Simulation summary

v2-sregTM run on VZn2 in P6/mmm (remark: not the ground state; doubtful) finished: calculated band gap = 0.0 eV
r2SCAN+U run on A-site-ordered BaLaMn2O6 finished: number of 3d electrons per manganese atom in filled states = 4.9, manganese 3d band centre (filled states only, Fermi level at zero) = -4.30 eV, number of 2p electrons per oxygen atom in filled states = 5.0, oxygen 2p band centre (filled states only, Fermi level at zero) = -3.20 eV